Simulation summary

crystal	space group	method	plasma frequency [eV]	rms Fermi velocity [×10⁵ m/s]	resistivity times mean free path [×10⁻¹⁶ Ω m²]	lowest plasma frequency [eV]	highest plasma frequency [eV]	resistivity times mean free path along best axis [×10⁻¹⁶ Ω m²]
Nb-Pd-Au compound NbPd4Au3	I4/mmm	r2SCAN meta-GGA	3.51	3.91	17.5	2.34	3.97	13.4
Nb-In compound Nb13In2	P-1	r2SCAN meta-GGA	2.39	2.09	19.8	2.33	2.43	19.2